Calculated properties

Calculations on MgCrO₄ (magnesium chromate(VI)) (space group Cmcm) with HSE06+D3 yield a cell volume of 281.3 Å³, a number of formula units Z of 4 and a volume per atom of 11.72 Å³.
Calculations on TaZrCrMo₃ (space group R3m) with AM05 yield a cell volume (hexagonal axes) of 294.2 Å³, a number of formula units Z of 3 and a volume per atom of 16.35 Å³.
Calculations on Li₇AlNb₂O₁₀ (space group P1̄) with r²SCAN yield a cell volume of 177.2 Å³ and a number of atoms in the cell of 20.
With rev-vdW-DF2, we obtain for Tl₂BrF (space group I4̄m2) a cell volume (8 atoms) of 234.3 Å³ and a volume per atom of 29.29 Å³.
With r²SCAN+rVV10, we obtain for FrRbTe₂ (space group Pnma) a cell volume of 814.2 Å³ and a number of formula units Z of 4.
With GGA-PBEsol, we obtain for RbPO2F2 (space group Pnma) a cell volume (24 atoms) of 418.3 Å³.
With MACE-MPA-0+D3(BJ) (machine-learned potential), we obtain for SrZnOTe (space group Cmc2₁) a cell volume (Z = 4) of 368.0 Å³ and a volume per atom of 23.00 Å³.
With r²SCAN, we obtain for Al₂IrO₅ (space group Pnna) a cell volume (Z = 4) of 304.0 Å³.